compound & symmetry & functional & result \\
\hline
RbZr2N3 & I4/mmm & r²SCAN & density 5.34 g/cm³; energy above competing phases -72 meV/atom \\
CsRbPa$_{2}$Se$_{6}$ & Fm$\bar{3}$m & r2SCANh & net moment 0.0 μB per atom \\